cubic CaSc2O4 [Fd-3m, #227]; PBEsol; cell volume V: 734.1 Å³; number of formula units Z: 8
trigonal Ba4Ta2O9 [P-3m1, #164]; r²SCAN; cell volume V (15 atoms): 252.6 Å³
Sc2MnNi3 [P63/mmc]; MACE-MPA-0 (machine-learned potential); cell volume V (12 atoms): 170.0 Å³
tetragonal Fe6CoNi [P4/mmm, #123]; LDA; cell volume V (8 atoms): 84.71 Å³
CrFeNi2 [Pmmm]; PBEsol; cell volume V: 42.98 Å³; number of formula units Z: 1; volume per atom: 10.74 Å³
orthorhombic ScTaIn2As2 [F222, #22]; SevenNet-l3i5 (machine-learned potential); cell volume V (24 atoms): 471.5 Å³
hexagonal TiVNi2Ga2 [P63/mmc, #194]; PBE; cell volume V: 162.5 Å³; number of formula units Z: 2
AlN; vdW-DF3-opt2; cell volume V: 42.08 Å³; number of formula units Z: 2
orthorhombic Zn4Sb2Te3 [P2221, #17]; r2SCAN+rVV10; cell volume V (18 atoms): 533.0 Å³; volume per atom: 29.61 Å³
hexagonal GaP; r2SCAN+D4; cell volume V: 80.06 Å³; number of formula units Z: 2
trigonal InGa3Se4 [P3m1, #156]; SevenNet-l3i5+D3(BJ) (machine-learned potential); cell volume V: 206.2 Å³; number of formula units Z: 1
rhombohedral Zr2Co2AsSb [R3m, #160]; PET-OMat-S (machine-learned potential); cell volume V (hexagonal axes): 319.7 Å³; number of formula units Z: 3
cubic Laves phase HfNi2; PBEsol; cell volume V (Z = 8): 319.6 Å³
hexagonal Ni3N [P6322, #182]; r²SCAN; cell volume V (8 atoms): 76.80 Å³
tetragonal W2CoNi [P4/mmm, #123]; PET-OMat-S (machine-learned potential) (remark: not the ground state); cell volume V (Z = 1): 53.89 Å³
monoclinic Rb2AuLiSe2 [C2/m, #12]; r²SCAN; cell volume V: 418.5 Å³; number of atoms in the cell: 12
monoclinic Ba3ScRhBi4 [Cm, #8]; r²SCAN; cell volume V (144 atoms): 5050 Å³
rhombohedral InAl4PSb4 [R3m, #160]; r²SCAN; cell volume V (hexagonal axes): 860.0 Å³; number of formula units Z: 3
monoclinic Ce3YRh4P4 [C2, #5]; r²SCAN; cell volume V (Z = 2): 455.7 Å³
wurtzite AlAs; PET-OMAD-S (machine-learned potential); cell volume V: 91.57 Å³; number of formula units Z: 2; volume per atom: 22.89 Å³
tetragonal AlGaSe5 [I-4, #82]; AM05; cell volume V: 344.9 Å³; number of formula units Z: 2; volume per atom: 24.63 Å³
hexagonal YNiAs [P63/mmc, #194]; r²SCAN; cell volume V (Z = 2): 108.8 Å³
rhombohedral Ga4P3N [R3m, #160]; GFN1-xTB (tight binding); cell volume V (hexagonal axes): 487.4 Å³; number of atoms in the cell: 24
BaCaTi2O6 [P4/mmm]; PBEsol; cell volume V: 119.2 Å³; number of formula units Z: 1
tetragonal Co4PtAl5 [P4/mmm, #123]; r2SCAN-L; cell volume V: 119.6 Å³; number of formula units Z: 1
tetragonal La8Hf15FeIr16 [P-4m2, #115]; r²SCAN; cell volume V (Z = 1): 887.2 Å³
Rh; r²SCAN; cell volume V: 55.07 Å³; number of atoms in the cell: 4; volume per atom: 13.77 Å³
trigonal TaSi5C6 [P3m1, #156]; r²SCAN; cell volume V: 131.8 Å³; number of formula units Z: 1
trigonal ordered Si0.5Ge0.5 [P3m1, #156]; Tersoff (force field); cell volume V: 255.3 Å³; number of atoms in the cell: 12; volume per atom: 21.28 Å³
tetragonal LaPd5Te2 [I4/mmm, #139]; r²SCAN; cell volume V (16 atoms): 341.1 Å³
cubic Sc3SbTe3 [I4132, #214]; r²SCAN; cell volume V: 1623 Å³; number of formula units Z: 8
tetragonal HfRhPtIn [I-4m2, #119]; r²SCAN; cell volume V: 136.2 Å³; number of atoms in the cell: 8; volume per atom: 17.02 Å³